Calculated properties

Ni2Mn3O8 [C2/m]
functional: PBEsol, Reuss's bound at 300 K
PBEsol Reuss bulk modulus K_R at 300 K: 142.3 GPa